Computed values

Calculations on PtIn2 (I4/mcm) with GGA-PBEsol yield a unit cell volume (Z = 4) of 241.3 Å³ and a volume per atom of 20.11 Å³.

Calculations on AgAuTe₂ (C2/m, monoclinic) with vdW-DF yield a unit cell volume (8 atoms) of 247.6 Å³.

Calculations on Ta₅RuB₄ (Pmm2, orthorhombic) with GGA-PBE yield a unit cell volume (20 atoms) of 246.2 Å³.

With SCAN+rVV10, we obtain for Sr₃CaS₄ (Cmmm, orthorhombic) a unit-cell volume of 419.5 Å³ and a number of formula units Z of 2.

With GGA-PBEsol, we obtain for Rb₂K₂CdP₂ (R-3m, rhombohedral) a volume of the unit cell (hexagonal axes, 21 atoms) of 779.9 Å³.

Calculations on Ca₄GeSeS₄ (Pmn2₁, orthorhombic) with r²SCAN yield a conventional cell volume of 463.8 Å³ and a number of formula units Z of 2.

Calculations on MgLaY (I4mm, tetragonal) with HSE12 yield a unit-cell volume (Z = 8) of 766.7 Å³.

With PET-MAD-S 1.6 (machine-learned potential), we obtain for TaVSi₄ (Cm, monoclinic) a cell volume V (12 atoms) of 180.9 Å³ and a volume per atom of 15.08 Å³.

Calculations on HfSi₂GeO₈ (Cmm2, orthorhombic) with optPBE-vdW yield a unit cell volume of 231.3 Å³ and a number of atoms in the cell of 24.

With r²SCAN, we obtain for KLi₂BO₃ (Pnma, orthorhombic) a volume of the conventional unit cell of 325.4 Å³, a number of formula units Z of 4 and a volume per atom of 11.62 Å³.

With AM05, we obtain for AgNbO₃ (P4mm, tetragonal) a volume of the unit cell of 62.55 Å³, a number of atoms in the cell of 5 and a volume per atom of 12.51 Å³.

With r²SCAN+U, we obtain for SrAlPuO₆ (P-31c, trigonal) a volume of the unit cell of 252.2 Å³ and a number of atoms in the cell of 18.